Simulation summary

| Compound | Symmetry | Functional | Result |
|---|---|---|---|
| ilmenite-type MgTiO3 | - | the study of doping limits (r2SCAN+rVV10, against HSE06's band edges) | E_C − E_F at the n-type doping limit 0.37 eV; p-type doping limit above the VBM 2.03 eV |
| Pb2GeS4 | P21/c, #14 | the study of doping limits (r2SCAN, against HSE06's band edges) | E_C − E_F at the n-type doping limit 0.86 eV |